Within r²SCAN, Al4OsAcSi2 (No. 123) is found to have a field gradient's asymmetry (Si) of 0.00.
Ta4CuTe4Se4 (No. 216) was studied in r²SCAN, where its field gradient's asymmetry (Te) equals 0.00, its field gradient Vzz (Se) equals -0.36 ×10²¹ V/m² and its field gradient's asymmetry (Se) equals 0.00.
Within r²SCAN+rVV10, ZnNiCaSr (No. 160) is found to have a field gradient's asymmetry (Ni) of 0.00, a quadrupole coupling size (Ni) of 8.60 MHz, a highest NQR line (Ni) of 4.30 MHz, a field gradient Vzz (Zn) of 6.43 ×10²¹ V/m², a field gradient's asymmetry (Zn) of 0.00 and a quadrupole coupling size (Zn) of 19.0 MHz.